Ag(001) on CuAlO2(01−12) / r2SCAN+rVV10 (remark: this method failed a lab check: a work of adhesion's change between two substrates) / work of separation: 0.90 J/m² / work of adhesion (at most twice the metal's surface energy): 0.90 J/m² / contact angle: 108 degrees
Cl6PbZr (space group C2/m) / r2SCAN+rVV10 / hole mass (along [101]): 0.41 m_e / hole mass (along [10−1]): 0.66 m_e / hole mass (along b): 22 m_e
Ba4P4Ti (space group P-43n), T = 300 K / r2SCAN+rVV10 / cubic forces at classical thermal displacements percent of harmonic: 18 / four phonon percent of heat carrying phonons scattering: 5 / tunnelling percent of conductivity: 14
GaO2SZr4 (space group P-6m2) / SevenNet-0 (machine-learned potential) / elastic constant C44: 27.03 GPa / Poisson's ratio (Hill average): 0.407 / longitudinal speed of sound in a polycrystal: 5.264 km/s / transverse speed of sound in a polycrystal: 2.088 km/s / elastic Debye temperature: 279.8 K